## film of Cu₃TaTe₄(110) [P4̄3m] on K₂PtCl₄(201) [P4/mmm]
r2SCAN+rVV10 results
shortest nearest-neighbour distance across the interface: 2.21 Å

## film of MgGeP₂(101) [I4̄2d] on AgGaS₂(101) [I4̄2d], coincidence cell 3
r2SCAN+rVV10 results
smallest atom-to-atom distance between the two slabs: 2.37 Å

## film of Sb₂Te(0001) [P3̄m1] on ZrO₂(101) [P4₂/nmc]
r2SCAN+rVV10 results
shortest nearest-neighbour distance across the interface: 2.90 Å
interfacial dipole: -0.108 eV

## film of CoSi(100) [P2₁3] on Bi₂Se₃O₁₀(110) [C2/c]
r2SCAN+rVV10 results
shortest nearest-neighbour distance across the interface: 1.73 Å
interfacial dipole: -0.0786 eV

## P63/mcm Zr5Ge3(0001) on R-3c Al2O3(0001)
r2SCAN+rVV10 results
shortest nearest-neighbour distance across the interface: 2.28 Å
interfacial dipole: -0.0240 eV

## film of CuMnAs(001) [P4/nmm] on Si₃Ge(110) [P4̄m2] [diamond structure (100)]
r2SCAN+rVV10 results
shortest nearest-neighbour distance across the interface: 2.32 Å
interfacial dipole: -0.55 eV

## Fm-3m ZrC(100) on P21/m HfSe3(001)
r2SCAN+rVV10 results
shortest nearest-neighbour distance across the interface: 3.00 Å
interfacial dipole: -1.20 eV

## film of NiAl(110) [Pm3̄m] on Ta₃N₅(001) [Cmcm]
r2SCAN+rVV10 results
shortest nearest-neighbour distance across the interface: 1.94 Å
interfacial dipole: 1.29 eV

## film of Sb₂Te(0001) [P3̄m1] on SiS₂(100) [Ibam]
r2SCAN+rVV10 results
shortest nearest-neighbour distance across the interface: 3.76 Å
interfacial dipole: 0.05 eV

## film of LaAlO₃(011̄2) [R3̄c] on SrCO₃(101) [Pnma]
r2SCAN+rVV10 results
shortest nearest-neighbour distance across the interface: 2.29 Å

## film of HoTl(110) [Pm3̄m] on ZrCoBi(110) [F4̄3m]
r2SCAN+rVV10 results
shortest nearest-neighbour distance across the interface: 2.57 Å
interfacial dipole: -0.01 eV

## film of NbAs(001) [I4₁md] on MgAg(100) [Pm3̄m]
r2SCAN+rVV10 results
shortest nearest-neighbour distance across the interface: 2.68 Å

## P6/mmm ScB2(10-11) on P42/mnm FeGa3(101)
r2SCAN+rVV10 results
shortest nearest-neighbour distance across the interface: 2.06 Å
interfacial dipole: -0.24 eV

## film of SiTe₂(011̄1) [P3̄m1] on SrTiO₃(100) [Pm3̄m]
r2SCAN+rVV10 results
shortest nearest-neighbour distance across the interface: 3.03 Å
interfacial dipole: -0.56 eV

## film of CuAu₃(111) [Pm3̄m] on ZrCl₂(0001) [R3m]
r2SCAN+rVV10 results
shortest nearest-neighbour distance across the interface: 3.24 Å
interfacial dipole: 0.875 eV

## I4/mcm Ta2B(001) on Fm-3m CrN(100)
r2SCAN+rVV10 results
shortest nearest-neighbour distance across the interface: 2.17 Å
interfacial dipole: 1.28 eV

## film of MgAl₂O₄(100) [Fd3̄m] on CuAlO₂(011̄2) [R3̄m]
r2SCAN+rVV10 results
shortest nearest-neighbour distance across the interface: 1.86 Å

## I41/amd YSi2(001) on Fddd Sc2S3(111)
r2SCAN+rVV10 results
shortest nearest-neighbour distance across the interface: 2.24 Å
interfacial dipole: -0.683 eV

## film of TaN(112̄0) [P6̄2m] on ErAs(100) [Fm3̄m]
r2SCAN+rVV10 results
shortest nearest-neighbour distance across the interface: 2.47 Å

## P63/mmc Ti3Al(10-10) on P42/mnm FeF2(101)
r2SCAN+rVV10 results
shortest nearest-neighbour distance across the interface: 1.91 Å

## I41/amd YSi2(001) on P-4m2 InGaSb2(001) [zincblende (100)]
r2SCAN+rVV10 results
shortest nearest-neighbour distance across the interface: 2.45 Å
interfacial dipole: 0.222 eV

## film of Pt₂Si(101) [I4/mmm] on ThO₂(111) [Fm3̄m]
r2SCAN+rVV10 results
shortest nearest-neighbour distance across the interface: 2.23 Å
interfacial dipole: 1.57 eV

## film of V₅Si₃(110) [I4/mcm] on SiC(100) [F4̄3m]
r2SCAN+rVV10 results
shortest nearest-neighbour distance across the interface: 1.80 Å

## film of InBi(102) [P4/nmm] on BiNbO₄(010) [Pnna]
r2SCAN+rVV10 results
shortest nearest-neighbour distance across the interface: 2.16 Å
interfacial dipole: 1.15 eV